Simulation summary

Formula & Symmetry & Method & Remark & Result \\
\hline
LaCuGe2 & R-3m, no. 166 & DFT-LDA & - & unit-cell volume (hexagonal axes, Z = 3) 230.5 Å³ \\
orthorhombic perovskite BaTiO3 & - & rigid-ion Morse (force field) & doubtful & cell volume V 128.3 Å³; number of formula units Z 2 \\
ReO2Cl3 & Pnnm, no. 58 & r2SCAN+rVV10 & - & cell volume (24 atoms) 492.2 Å³ \\
A15 Nb3Os & Pm-3n, no. 223 & r²SCAN & - & unit cell volume (Z = 2) 136.3 Å³ \\
TlSnF3 & Cc, no. 9 & rev-vdW-DF2 & - & volume of the unit cell 398.8 Å³; number of atoms in the cell 20 \\
ordered In0.5Ga0.25Al0.25O & P-31m, no. 162 & GGA-PBE & - & cell volume (24 atoms) 304.1 Å³ \\
TaV2Ru3Co3Pt3 & P-1, no. 2 & r²SCAN & - & conventional cell volume 158.7 Å³; number of formula units Z 1; volume per atom 13.23 Å³ \\
rhombohedral KNbO3 & - & PET-MAD-S 1.6 (machine-learned potential) & - & cell volume (hexagonal axes) 196.4 Å³; number of atoms in the cell 15; volume per atom 13.09 Å³ \\
Ni2NbAl & Fm-3m, no. 225 & BEEF-vdW & - & unit cell volume (Z = 4) 217.4 Å³ \\
Pb4CdSTe4 & R-3m & MACE-MPA-0 (machine-learned potential) & - & volume of the unit cell (hexagonal axes, Z = 3) 969.8 Å³ \\
Cr3RhN & Pm-3m, no. 221 & r2SCAN+rVV10 & - & cell volume (5 atoms) 60.00 Å³ \\
BaCoTe2O8 & C2/m, no. 12 & HSE & - & volume of the conventional unit cell (Z = 2) 404.0 Å³; volume per atom 16.83 Å³ \\
AlNbCSi & R3m, no. 160 & GGA-PBEsol & - & cell volume (hexagonal axes) 157.0 Å³; number of atoms in the cell 12 \\
Ba4SrGe2N6 & Cc, no. 9 & r²SCAN & - & unit cell volume (Z = 4) 1022 Å³ \\
Ni2Rh2Pt & I4/mmm, no. 139 & r²SCAN & - & cell volume (Z = 2) 129.5 Å³ \\
Mg2Rh2O5 & Cmcm, no. 63 & r²SCAN & - & unit-cell volume 357.5 Å³; number of formula units Z 4; volume per atom 9.930 Å³ \\
CaAs & P-62m & PET-OMat-S (machine-learned potential) & - & cell volume (Z = 6) 322.5 Å³; volume per atom 26.87 Å³ \\
SrAs2S4 & P1 & HSE & - & conventional cell volume 186.9 Å³; number of atoms in the cell 7 \\
NbV3Se8 & Imm2, no. 44 & r2SCAN+D3(BJ) & - & conventional cell volume 503.8 Å³; number of atoms in the cell 24 \\
D03 Mg3La & - & r2SCAN-L & - & unit cell volume 411.8 Å³; number of formula units Z 4 \\
LiFeTiO4 & Imma, no. 74 & r2SCAN+U & - & volume of the conventional unit cell (28 atoms) 296.5 Å³ \\
LuHf2(CN2)N3 & C2/m & r²SCAN & - & volume of the conventional unit cell 552.2 Å³; number of formula units Z 4; volume per atom 15.34 Å³ \\
ordered ReMoS0.5Se3.5 & P3m1, no. 156 & DFT-LDA & - & cell volume V 226.7 Å³; number of atoms in the cell 12 \\
In5GaSe6 & Cm & r2SCAN+D3(BJ) & - & unit-cell volume (24 atoms) 688.8 Å³ \\
ZrIrCoAl & F-43m & vdW-DF-cx & - & cell volume 237.5 Å³; number of atoms in the cell 16 \\
Nb3B4 & Immm, no. 71 & GGA-PBEsol & - & volume of the unit cell (14 atoms) 143.9 Å³; volume per atom 10.28 Å³ \\
Mo2RuCu & P4mm, no. 99 & MACE-MPA-0 (machine-learned potential) & - & conventional cell volume 57.09 Å³; number of formula units Z 1 \\
FeB2 & P63/mmc, no. 194 & HSE & - & conventional cell volume 43.95 Å³; number of atoms in the cell 6 \\
Ho5ZnSe4 & I4/m, no. 87 & r²SCAN & - & volume of the unit cell 472.8 Å³; number of formula units Z 2 \\
SiCO4 & P2 & GGA-PBEsol & - & unit cell volume (18 atoms) 171.9 Å³; volume per atom 9.553 Å³ \\
ZnHfNbC & P2/m, no. 10 & r2SCAN+SOC & - & unit cell volume (Z = 2) 121.4 Å³ \\
HfPtPdCu & I-4m2 & r2SCAN+SOC & - & conventional cell volume 122.6 Å³; number of formula units Z 2; volume per atom 15.33 Å³ \\